Computed values

## Zn2NBr in Pna2_1
r²SCAN results
n-type DOS effective mass: 0.24 m_e
effective density of states in the conduction band at 300 K: 2.9e+18 cm⁻³
CB1–CB2 separation: 1.60 eV
hole effective mass mh*: 1.4 m_e
valence-band density-of-states effective mass: 3.8 m_e
effective density of states at the valence band edge at 300 K: 1.8e+20 cm⁻³

## copper indium sulfide in R3m, neutral V(S) defect (next to 3 Cu and 1 In), 28-atom cell, from the pure elements
LDA results
remark: doubtful: it includes the strain energy of another functional's geometry
E_form: 1.6 eV